{"compound": "ZrOS", "space_group": "P213", "system": "O vacancy", "method": "r²SCAN with HSE06 band edges", "remark": "further charges may be stable", "transition level above valence band (+2/+1) [eV]": 1.70, "transition level below conduction band (+2/+1) [eV]": 1.84, "transition level above valence band (+1/0) [eV]": 2.26, "transition level below conduction band (+1/0) [eV]": 1.28}
{"compound": "Hf2N2O", "space_group": "#139", "system": "oxygen antisite on the nitrogen site (O_N)", "method": "DFT-HSE06", "transition level above valence band (+1/0) [eV]": 2.99, "transition level below conduction band (+1/0) [eV]": 0.04}
{"compound": "YCuSe2", "space_group": "C2/m", "system": "Mg on Cu's site", "method": "r²SCAN with HSE06 band edges", "transition level above valence band (+1/0) [eV]": 1.91, "transition level below conduction band (+1/0) [eV]": 0.06}
{"compound": "Bi2O7Sr2", "space_group": "#74", "system": "bismuth antisite on the strontium site (Bi_Sr), crystallographic site 4a located at 0, 0, 0", "method": "DD-RSH-CAM", "remark": "further charges may be stable", "transition level above valence band (+2/+1) [eV]": 1.41, "transition level below conduction band (+2/+1) [eV]": 1.24, "transition level above valence band (+1/0) [eV]": 2.64, "transition level below conduction band (+1/0) [eV]": 0.01}
{"compound": "La3BeAlS7", "space_group": "P63", "system": "Pr on La's site", "method": "DFT-HSE06", "remark": "4f levels left out", "transition level above valence band (+2/0) [eV]": 0.03, "transition level below conduction band (+2/0) [eV]": 2.97}
{"compound": "Ba3N2OZn", "space_group": "#123", "system": "promethium substitutional on barium (Pm_Ba), Wyck. 2h, x/a = 0.5, y/b = 0.5, z/c = 0.28", "method": "r²SCAN with HSE06 band edges", "remark": "further charges may be stable; 4f levels left out", "transition level above valence band (+1/0) [eV]": 1.29, "transition level below conduction band (+1/0) [eV]": 0.00}
{"compound": "monoclinic monocalcium gallate", "system": "gallium self-interstitial (Ga_i)", "method": "DD-RSH-CAM", "transition level above valence band (+3/+1) [eV]": 4.43, "transition level below conduction band (+3/+1) [eV]": 2.38}
{"compound": "rutile magnesium difluoride", "space_group": "#136", "system": "magnesium self-interstitial (Mg_i)", "method": "r²SCAN with HSE06 band edges", "remark": "further charges may be stable", "transition level above valence band (+2/0) [eV]": 8.06, "transition level below conduction band (+2/0) [eV]": 1.41}